Calculated properties

We ran r²SCAN+rVV10 on SSe<sub>3</sub>Si<sub>4</sub> (space group P1) and found that its unit cell volume is 190.9 Å³ and its number of formula units Z is 1.

We ran PBE+D3(BJ) on Hf<sub>3</sub>S<sub>8</sub>Zr (space group C2/m) and found that its cell volume V is 519.8 Å³, its number of formula units Z is 2 and its volume per atom is 21.66 Å³.